DFT results

Mo₅O₁₄ (P1̄) | r²SCAN+U | total magnetization 0.00 μB per formula unit
RuBeGe (P4/nmm) | r2SCAN | total magnetic moment 0.00 μB per formula unit
TaSe₂ (tantalum diselenide) (Pmma) | r²SCAN+D4 | total magnetic moment per formula unit 0.00 μB
1T-palladium disulfide | optB86b-vdW | total spin moment per formula unit 0.00 μB
Na₃MnO₄ (Pmn2₁) | r²SCAN+U (remark: the magnetic order is undecided) | net moment 2.0 μB/formula unit
PdGa₂₆As₂₇ (F4̄3m) | r2SCAN | total magnetic moment 0.00 μB/formula unit
Rb₂CoI₄ (Fd3̄m) | r²SCAN+U (remark: the magnetic order is undecided) | total spin moment 0.00 μB/formula unit
AgMoAsO₆ (P3) | r2SCAN | net moment 0.00 μB/formula unit
HgTi₄Se₈I (R3m) | r²SCAN+rVV10 (remark: the magnetic order is undecided) | net moment per formula unit 0.94 μB
LiNd₂O₃ (Pmmn) | r2SCAN (remark: 4f moments left out) | net magnetic moment 0.00 μB/formula unit
SrVSb₂ (I4/mmm) | PBEsol (remark: not the ground state) | net moment 0.53 μB/formula unit
Ba₂La₂Rh₇ (P3̄m1) | PBE | total spin moment per formula unit 0.00 μB
half-Heusler MnNiSb | PBEsol | total spin moment per formula unit 4.00 μB
SrYSc4Ga2Si2S2 (Cmcm) | r2SCAN (remark: the magnetic order is undecided) | magnetic moment per formula unit 0.28 μB
ThIr₂B₂ (Fddd) | PBE | magnetic moment per formula unit 0.00 μB
CoCuAl₂ (P4/mmm) | r2SCAN (remark: other calculations of this phase find no net moment) | total magnetic moment 0.55 μB/formula unit
Sn₂ClF₅ (P1) | r²SCAN+rVV10 | total magnetic moment 0.00 μB per formula unit
YRhP (Pnma) | r2SCAN | total spin moment 0.00 μB/formula unit
ScWMoO₆ (P3̄1c) | r²SCAN+U | total spin moment per formula unit 0.00 μB
Cu₃AsO₃ (I4̄3d) | r²SCAN+U | magnetic moment 0.00 μB/formula unit
BaCO₃ (barium carbonate) (Cmcm) | r2SCAN | magnetic moment 0.00 μB per formula unit
Cs₃Cu₂NbTe₄I₂ (I4̄2m) | r2SCAN | net magnetic moment 0.00 μB/formula unit
Fe₂TiO₅ (ferric titanate) (C2/c) | r²SCAN+U | total magnetic moment 0.00 μB/formula unit
TiMnO₄ (P2₁/c) | PBEsol | total magnetization 0.00 μB per formula unit